Crystal  Space group  Case  Theory  Remark  Result
Cu2CdSiS4  Pmn21  Si on Cu's site  r2SCAN with HSE06 band edges  -  (+3/+1) level relative to the valence band maximum 0.46 eV; (+3/+1) level's depth below the conduction band minimum 1.87 eV; (+1/−1) level relative to the valence band maximum 1.63 eV; (+1/−1) level's depth below the conduction band minimum 0.70 eV
sapphire (alumina)  -  C-C pair (C_Al–C_Al)  DFT (r2SCAN)  -  (+4/+3) level relative to the valence band maximum -0.60 eV; (+3/+2) level relative to the valence band maximum -0.33 eV
Y2ScN3  P-3m1, #164  Mg on the Y site (Mg_Y)  r2SCAN with HSE06 band edges  -  acceptor ionization energy (0/−1) 0.00 eV; (0/−1) level's depth below the conduction band minimum 0.99 eV
rutile ZnF2  P42/mnm  interstitial Li  DD-RSH-CAM  -  (+1/0) level relative to the valence band maximum 10.17 eV; donor ionization energy (+1/0) 0.11 eV
LaY7O12  C2/c, #15  Mg on the La site (Mg_La)  hybrid DFT (HSE06)  -  (+1/−1) level relative to the valence band maximum 0.90 eV; (+1/−1) level's depth below the conduction band minimum 4.67 eV
InSb2S4Cl  C2/m  Te on Sb's site, site 4i at 0.2 0 0.1  r2SCAN+rVV10 with HSE06 band edges  -  (+1/−1) level relative to the valence band maximum 1.48 eV; (+1/−1) level's depth below the conduction band minimum 0.72 eV
tetragonal scheelite BiVO4  I41/a  Sn on Bi's site  hybrid DFT (HSE06)  -  (+1/−1) level relative to the valence band maximum 2.07 eV; (+1/−1) level's depth below the conduction band minimum 1.22 eV
cubic Y2O3  Ia-3  Ge on Y's site next to a vacancy of Y  DFT (r2SCAN)  Ge_Y–v_Y(-4) may not be converged  (−2/−4) level relative to the valence band maximum 3.77 eV
anorthite (CaAl2Si2O8)  P-1  Al on Si's site, site 2i at 0.4 0.76 0.45  hybrid DFT (HSE06)  -  acceptor ionization energy (0/−1) 1.15 eV; (0/−1) level's depth below the conduction band minimum 5.57 eV
CsAsSe2  Pbca, #61  As on the Se site (As_Se), 8c (0.02, 0.63, 0.72)  r2SCAN+rVV10 with HSE06 band edges  -  acceptor ionization energy (0/−1) 1.01 eV; (0/−1) level's depth below the conduction band minimum 0.99 eV
CaHfSiO5  C2/c, #15  O vacancy defect (Vac_O), atomic position 4e: 0, 0.09, 0.25  r2SCAN with HSE06 band edges  further charges may be stable  (+2/+1) level relative to the valence band maximum 4.01 eV; (+2/+1) level's depth below the conduction band minimum 2.70 eV; (+1/0) level relative to the valence band maximum 5.14 eV; donor ionization energy (+1/0) 1.57 eV; acceptor ionization energy (0/−1) 6.05 eV; (0/−1) level's depth below the conduction band minimum 0.66 eV
clinopyroxene CaMgGe2O6  -  Sb on the Ge site (Sb_Ge)  hybrid DFT (HSE06)  -  (+1/0) level relative to the valence band maximum 3.58 eV; donor ionization energy (+1/0) 1.59 eV; acceptor ionization energy (0/−1) 3.83 eV; (0/−1) level's depth below the conduction band minimum 1.34 eV
BaCuScS3  Cmcm, #63  Cu on the Ba site (Cu_Ba)  r2SCAN with HSE06 band edges  -  acceptor ionization energy (0/−1) 0.03 eV; (0/−1) level's depth below the conduction band minimum 1.74 eV
MgZnO2  P3m1, #156  Mg vacancy defect (Vac_Mg)  hybrid DFT (HSE06)  -  (+2/−1) level relative to the valence band maximum 0.63 eV; (+2/−1) level's depth below the conduction band minimum 2.91 eV; (−1/−2) level relative to the valence band maximum 1.66 eV; (−1/−2) level's depth below the conduction band minimum 1.88 eV
Ag3SbSe4  Pmn21, #31  Sb on the Se site (Sb_Se)  hybrid DFT (HSE06)  -  (+1/−1) level relative to the valence band maximum 0.29 eV; (+1/−1) level's depth below the conduction band minimum 0.58 eV
Te4O9  R-3, #148  C on the O site (C_O), site (0.03, 0.77, 0.55), multiplicity 18, Wyckoff letter f  DD-RSH-CAM  -  (+4/+3) level relative to the valence band maximum 2.49 eV; (+4/+3) level's depth below the conduction band minimum 1.96 eV; (+3/+2) level relative to the valence band maximum 2.92 eV; (+3/+2) level's depth below the conduction band minimum 1.53 eV; (+2/+1) level relative to the valence band maximum 3.02 eV; (+2/+1) level's depth below the conduction band minimum 1.43 eV
Al4CO4  Cmc21  N on O's site, site 4a at 0 0.2 0.84  r2SCAN with HSE06 band edges  -  (+1/0) level relative to the valence band maximum 0.53 eV; donor ionization energy (+1/0) 4.65 eV; acceptor ionization energy (0/−1) 2.30 eV; (0/−1) level's depth below the conduction band minimum 2.88 eV
Ti2SnO6  P-31m, #162  Nb on the Ti site (Nb_Ti)  r2SCAN with HSE06 band edges  further charges may be stable  (+1/0) level relative to the valence band maximum 3.47 eV; donor ionization energy (+1/0) 0.01 eV
ZnAl2Te4  I-4  V on Zn's site  hybrid DFT (HSE06)  -  (+1/0) level relative to the valence band maximum 0.58 eV; donor ionization energy (+1/0) 1.86 eV; acceptor ionization energy (0/−1) 2.20 eV; (0/−1) level's depth below the conduction band minimum 0.24 eV
olivine-type Mg2SiS4  -  Si vacancy defect (Vac_Si)  r2SCAN with HSE06 band edges  further charges may be stable  (+2/+1) level relative to the valence band maximum 1.28 eV; (+2/+1) level's depth below the conduction band minimum 2.74 eV; (+1/0) level relative to the valence band maximum 1.62 eV; donor ionization energy (+1/0) 2.41 eV; (−3/−4) level relative to the valence band maximum 3.12 eV; (−3/−4) level's depth below the conduction band minimum 0.90 eV
melt-quenched amorphous InGaZnO4  -  Sb on the In site (Sb_In), site-averaged  hybrid DFT (HSE06)  this method failed its lab check; a learned potential made the glass; only 1 of 6 sites gave a value  acceptor ionization energy (0/−1) 3.55 eV; (0/−1) level's depth below the conduction band minimum -0.77 eV
ZnAlON  Pmc21, #26  F on the O site (F_O)  hybrid DFT (HSE06)  -  (+1/0) level relative to the valence band maximum 3.40 eV; donor ionization energy (+1/0) 0.05 eV
HgBeS2  I-42d  Tm on Hg's site  hybrid DFT (HSE06)  further charges may be stable; 4f levels left out  (+1/0) level relative to the valence band maximum 2.48 eV; donor ionization energy (+1/0) 0.02 eV
Hg2Ge2AsP3  C2, #5  La on the Hg site (La_Hg)  r2SCAN with HSE06 band edges  -  (+1/0) level relative to the valence band maximum 0.49 eV; donor ionization energy (+1/0) 0.00 eV
alpha-silicon nitride  -  Y on the Si site (Y_Si), 6c (0.08, 0.51, 0)  DD-RSH-CAM  -  acceptor ionization energy (0/−1) 2.13 eV; (0/−1) level's depth below the conduction band minimum 5.16 eV
Zn2SnSiAs4  I-4, #82  Ni on the Sn site (Ni_Sn)  hybrid DFT (HSE06)  -  (−1/−2) level relative to the valence band maximum 0.73 eV; (−1/−2) level's depth below the conduction band minimum 0.64 eV
Rb2AgAs3Se6  P21/c, #14  Se self-interstitial (Se_i)  r2SCAN+rVV10 with HSE06 band edges  further charges may be stable  (0/−2) level relative to the valence band maximum 1.33 eV; (0/−2) level's depth below the conduction band minimum 0.81 eV
CuScS2  P3m1, #156  Mg on the Sc site (Mg_Sc)  r2SCAN with HSE06 band edges  -  acceptor ionization energy (0/−1) 0.03 eV; (0/−1) level's depth below the conduction band minimum 1.86 eV
rock-salt rubidium hydride  Fm-3m, #225  H vacancy defect (Vac_H)  hybrid DFT (HSE06)  -  (+1/0) level relative to the valence band maximum 2.56 eV; donor ionization energy (+1/0) 1.35 eV
La3BO3N2  Pnma, #62  C on the O site (C_O), 4c (0.4, 0.25, 0.42)  r2SCAN with HSE06 band edges  -  (−1/−2) level relative to the valence band maximum 1.98 eV; (−1/−2) level's depth below the conduction band minimum 0.17 eV
wolframite-type MgMoO4  P2/c  Nb on Mo's site  hybrid DFT (HSE06)  -  acceptor ionization energy (0/−1) 1.08 eV; (0/−1) level's depth below the conduction band minimum 2.86 eV
Cd2SiAs4  Pnma, #62  Ge on the As site (Ge_As), 4c (0.11, 0.25, 0.43)  hybrid DFT (HSE06)  -  acceptor ionization energy (0/−1) 0.02 eV; (0/−1) level's depth below the conduction band minimum 0.75 eV